Cl on S's site in AgCuS in Pnma was studied in HSE06, where its (+/-) level relative to the valence band maximum equals 0.84 eV and its (+/-) level's depth below the conduction band minimum equals 0.38 eV.